First-principles data

According to MACE-MPA-0 (machine-learned potential), Mo2N [R-3m, no. 166] (under 2 GPa pressure) (remark: without LO-TO splitting) has a highest zone-center phonon frequency of 504 cm⁻¹.

According to PBEsol, Zn2Ag [P-3m1, no. 164] (in the PtZn2 lattice) (remark: without LO-TO splitting) has a highest zone-center phonon frequency of 220 cm⁻¹.

At the PBEsol level, GaAl3P2As2 [Pmm2] (remark: without LO-TO splitting) shows a highest zone-center phonon frequency of 436 cm⁻¹.

According to PBEsol, ZnAlPSe [R3m] (+2.4% biaxial strain in the (0001) plane) (remark: without LO-TO splitting) has a highest zone-center phonon frequency of 410 cm⁻¹.

At the r²SCAN level, Ba2SrB2O6 [R-3m, no. 166] (remark: without LO-TO splitting) shows a highest zone-center phonon frequency of 1226 cm⁻¹.

According to PET-OMAD-S (machine-learned potential), AlScSrTeSe3 [Aem2, no. 39] (remark: without LO-TO splitting) has a highest zone-center phonon frequency of 377 cm⁻¹.

At the r²SCAN level, HoNiBi [F-43m] (remark: without LO-TO splitting) shows a highest zone-center phonon frequency of 168 cm⁻¹.

At the PET-OMAD-S (machine-learned potential) level, WAlS4 [Cmmm] (remark: without LO-TO splitting) shows a highest zone-center phonon frequency of 435 cm⁻¹.